[r²SCAN + SOC] orthorhombic Sr3AlSb3 (Cmce) (remark: The undoped crystal's own electrons and holes change the coefficient by 10 μV/K or more up to 10¹⁹ per cm³ at 900 K, and the second set's often at heavier doping and lower temperature too. Those values hang on the gap, and on giving electrons and holes the same relaxation time. r2SCAN usually makes a gap too narrow. HSE06 gives these bands a gap of 0.83 eV): S_undoped(600 K) = -46 uV/K, S_undoped(900 K) = -42 uV/K